DFT results

[DFT (LDA)] CsAg₃F₆ in Cmmm: density of states within about 0.2 eV of the Fermi energy = 0.394 states/eV per atom
[DFT (LDA)] AgNiS2 in P63/mmc (remark: doubtful): density of states within about 0.2 eV of the Fermi energy = 0.602 states/eV per atom
[hybrid DFT (HSE06)] ZrCo₂P₂ in P-3m1: density of states within about 0.2 eV of the Fermi energy = 0.460 states/eV per atom
[DFT (r2SCAN)] K₂TaCl₆ (potassium hexachlorotantalate(IV)) in Fm-3m, +1% biaxial (110) strain at constant perpendicular cell length: density of states within about 0.2 eV of the Fermi energy = 1.024 states/eV per atom, energy difference ΔE with respect to the unstrained lattice = 0.425 meV per atom, direction-averaged in-plane stress σ_ip (positive for tension) = 0.396 GPa
[SCAN+rVV10] Sc₂NiAs in Amm2, -3% biaxial (001) strain at constant perpendicular cell length: density of states within about 0.2 eV of the Fermi energy = 0.522 states/eV per atom, average band velocity magnitude at E_F = 3.140 10⁵ m/s, energy difference ΔE with respect to the unstrained lattice = 32.50 meV per atom, direction-averaged in-plane stress σ_ip (positive for tension) = -9.353 GPa
[DFT (r2SCAN)] Sb₃S₂ in I4/mmm: density of states within about 0.2 eV of the Fermi energy = 0.340 states/eV per atom
[DFT (r2SCAN)] ReB₂ (rhenium diboride) in R-3m, (10-10)-plane biaxial strain: -0.8%: density of states within about 0.2 eV of the Fermi energy = 0.260 states/eV per atom, energy difference ΔE with respect to the unstrained lattice = 2.662 meV per atom, direction-averaged in-plane stress σ_ip (positive for tension) = -6.072 GPa
[HSEsol] Zr₂S in P6₃/mmc, uniaxially strained by +1.5% along [0001]: density of states within about 0.2 eV of the Fermi energy = 0.334 states/eV per atom, energy difference ΔE with respect to the unstrained lattice = 3.302 meV per atom, uniaxial stress (+ tensile, − compressive) = 3.608 GPa
[HISS] Co₂PtCu in P4mm: density of states within about 0.2 eV of the Fermi energy = 0.353 states/eV per atom, spin polarization around the Fermi energy = -41.89 %, highest spin moment of any atom = 2.197 μ_B
[hybrid DFT (HSE06)] WMoPt₄, (110) slab, thickness ~8 Å, Fe replacing the outermost Mo atoms (remark: doubtful): density of states within about 0.2 eV of the Fermi energy = 0.523 states/eV per atom
[DFT (r2SCAN)] Pd2InPb3 in Fmm2: density of states within about 0.2 eV of the Fermi energy = 0.394 states/eV per atom, Voigt–Reuss–Hill shear modulus = 24.35 GPa, E_VRH = 65.91 GPa, ν_VRH = 0.353, polycrystalline longitudinal elastic wave velocity v_l = 3.053 km s⁻¹, polycrystalline transverse sound velocity = 1.453 km s⁻¹
[WC] SnSiGe₂ in P3m1, at 4.5 GPa: density of states within about 0.2 eV of the Fermi energy = 0.112 states/eV per atom